Crystal	Space group	Functional	Ratio of bulk to shear moduli (K/G)	v$_l$ [km/s]	v$_t$ [km/s]	v$_m$ [km/s]	T$_D$ [K]	Minimum lattice thermal conductivity κ$_{min}$ [W/m·K]
GaSnON	Pca2$_1$, No. 29	r2SCAN+rVV10	1.57	3.79	2.23	2.47	294	0.73